DFT results

When Au₂CaSrGe₂ [P3̄m1, no. 164] is calculated with r2SCAN meta-GGA, the total magnetic moment per formula unit is 0.95 μB.

When PtMn [Pmma, no. 51] is calculated with WC, the total magnetic moment per formula unit is 0.00 μB.

We ran r2SCAN meta-GGA on Ga₆Ba₅O₁₄ [Cmc2₁, no. 36] and found that its total magnetic moment per formula unit is 0.00 μB.

We ran BLYP on EuB₆ [Pm3̄m, no. 221] and found that its total magnetic moment per formula unit is 6.85 μB.

When GaMg₂ [I4/mcm, no. 140] is calculated with r2SCAN meta-GGA, the total magnetic moment per formula unit is 0.00 μB.

We ran r2SCAN meta-GGA on NiCo₃Si₈ [Pm3̄m, no. 221] and found that its total magnetic moment per formula unit is 0.00 μB.

When Al₂CoO₄ spinel is calculated with r2SCANh, the total magnetic moment per formula unit is 0.00 μB.

When Ni₃Fe₅ [Fmmm, no. 69] is calculated with r2SCAN meta-GGA, the total magnetic moment per formula unit is 16.1 μB.

We ran HSE06 hybrid DFT on V₂CuO₆ [P2₁/c, no. 14] (remark: the magnetic order is undecided) and found that its total magnetic moment per formula unit is 1.00 μB.

When In₃Mg₃Pb₃Na₂KSe₁₂ [I222, no. 23] is calculated with r2SCAN meta-GGA, the total magnetic moment per formula unit is 0.00 μB.

We ran r2SCAN meta-GGA on trüstedtite (Ni₃Se₄) and found that its total magnetic moment per formula unit is 0.43 μB.

We ran BEEF-vdW on VCo2Ga [Fm-3m] and found that its total magnetic moment per formula unit is 2.00 μB.

When Ga₇Au₃Ho [R3̄c, no. 167] is calculated with r2SCAN+rVV10 (remark: 4f moments left out), the total magnetic moment per formula unit is 0.00 μB.

We ran r2SCAN+rVV10 on BiPbTlPd [Cmc2₁, no. 36] and found that its total magnetic moment per formula unit is 0.00 μB.

We ran r2SCAN meta-GGA on FeThP [I4₁md, no. 109] (remark: the magnetic order is undecided) and found that its total magnetic moment per formula unit is 0.00 μB.

When Ga₂BeN₂ [Cm, no. 8] is calculated with r2SCAN meta-GGA, the total magnetic moment per formula unit is 0.00 μB.